Calculated properties

Formula  Symmetry  Case  Theory  Result
AlAs₃In₃N  P3m1  +2.4% biaxial strain in the (0001) plane  vdW-DF  E_strain 9.880 meV per atom; average of the two in-plane principal stresses (tension taken as positive) 2.389 GPa
CaO₆SnTe  P312  +3% uniaxial strain along [1-100], other dimensions held  MACE-MPA-0 (machine-learned potential)  E_strain 8.367 meV per atom; stress along the uniaxial loading direction (positive for tension) 6.230 GPa
O₄Pb₂Sn  P1  +4.5% biaxial strain in the (001) plane, other dimensions held  rVV10  E_strain 22.99 meV per atom; average of the two in-plane principal stresses (tension taken as positive) 4.175 GPa
LaLuO₈V₂  I4̄m2  -0.8% biaxial strain in the (100) plane  GGA-PBEsol  E_strain 1.956 meV per atom; average of the two in-plane principal stresses (tension taken as positive) -2.599 GPa
LiScPtSn  F-43m  +2% biaxial strain in the (001) plane  GGA-PBEsol  E_strain 6.037 meV per atom; average of the two in-plane principal stresses (tension taken as positive) 2.920 GPa
HgK₂Se₄Si  I4̄2m  +2.4% uniaxial strain along [001]  r²SCAN  E_strain 3.578 meV per atom; stress along the uniaxial loading direction (positive for tension) 1.732 GPa
MgCdZn2TeSe3  Cm  +1.5% shear strain between [010] and [001]  LDA  E_strain 0.385 meV per atom; shear stress τ 0.332 GPa
2H-CuO₂Y  P6₃/mmc  -0.8% uniaxial strain along [0001]  PET-OMat-S (machine-learned potential)  E_strain 0.677 meV per atom; stress along the uniaxial loading direction (positive for tension) -1.712 GPa
ordered W₀.₅Mo₀.₅S₂  P6̄m2  +4.5% biaxial strain in the (0001) plane  vdW-DF-cx  E_strain 58.68 meV per atom; average of the two in-plane principal stresses (tension taken as positive) 11.20 GPa
lead hafnate  R3m  -2.25% biaxial strain in the (0001) plane  PET-OMat-S+D3(BJ) (machine-learned potential)  E_strain 13.10 meV per atom; average of the two in-plane principal stresses (tension taken as positive) -6.584 GPa
Au₄Nb  I4/m  -0.8% uniaxial strain along [001]  PET-OMat-S (machine-learned potential)  E_strain 0.197 meV per atom; stress along the uniaxial loading direction (positive for tension) -0.422 GPa
Ag₂S₂Sr  I4₁/amd  +1% uniaxial strain along [110]  GGA-PBEsol  E_strain 0.238 meV per atom; stress along the uniaxial loading direction (positive for tension) 0.333 GPa
SiC  P3m1  +3% uniaxial strain along [11-20], other dimensions held  Vashishta (force field)  E_strain 10.86 meV per atom; stress along the uniaxial loading direction (positive for tension) 10.78 GPa
beta-vanadium pentoxide  -  +2% uniaxial strain along [010]  MACE-MPA-0+D3(BJ) (machine-learned potential)  E_strain 2.529 meV per atom; stress along the uniaxial loading direction (positive for tension) 3.498 GPa
orpiment (As2S3)  P21/c  +2% biaxial strain in the (010) plane, other dimensions held  PET-OMat-S+D3(BJ) (machine-learned potential)  E_strain 4.704 meV per atom; average of the two in-plane principal stresses (tension taken as positive) 1.612 GPa
CoNi4Al5  P3m1  -2.4% biaxial strain in the (0001) plane  MACE-MPA-0 (machine-learned potential)  E_strain 11.72 meV per atom; average of the two in-plane principal stresses (tension taken as positive) -6.428 GPa
Cd₂MgS₃  P3m1  +1.2% biaxial strain in the (0001) plane  PET-OMAD-S (machine-learned potential)  E_strain 1.990 meV per atom; average of the two in-plane principal stresses (tension taken as positive) 1.105 GPa
Sn3Ge3Se5Te  P4mm  +1.6% biaxial strain in the (001) plane  GGA-PBEsol  E_strain 5.715 meV per atom; average of the two in-plane principal stresses (tension taken as positive) 2.333 GPa
CoNbTa₂Zr₂  C2/m  -1% uniaxial strain along [001]  PET-OMAD-S (machine-learned potential)  E_strain 0.615 meV per atom; stress along the uniaxial loading direction (positive for tension) -1.083 GPa
Co2Ni9As  P4/mmm  -2.4% biaxial strain in the (001) plane  CHGNet 0.3.0 (machine-learned potential)  E_strain 5.732 meV per atom; average of the two in-plane principal stresses (tension taken as positive) -3.685 GPa
Ga4P2AsSb  P3m1  +3% biaxial strain in the (0001) plane  GGA-PBEsol  E_strain 18.70 meV per atom; average of the two in-plane principal stresses (tension taken as positive) 4.278 GPa
ordered Ge₀.₂₅Si₀.₇₅  R3m  -0.8% biaxial strain in the (0001) plane  vdW-DF3-opt1  E_strain 1.723 meV per atom; average of the two in-plane principal stresses (tension taken as positive) -1.679 GPa
monoclinic indium tantalate  -  -1% uniaxial strain along [010]  r²SCAN+SOC  E_strain 0.649 meV per atom; stress along the uniaxial loading direction (positive for tension) -1.721 GPa
K₂O₈PbSe₂  R3̄m  -1.6% biaxial strain in the (11-20) plane  r²SCAN  E_strain 2.088 meV per atom; average of the two in-plane principal stresses (tension taken as positive) -1.410 GPa